Calculated properties

HfCuAu in #107 by r2SCAN -> net spin moment with SOC 0.28 μB per formula unit
Ce6Pt11In14 in #12 by r2SCAN -> net spin moment with SOC 5.72 μB per formula unit
Ba3AlSn2O9 in #164 by r2SCAN -> net spin moment with SOC 1.00 μB per formula unit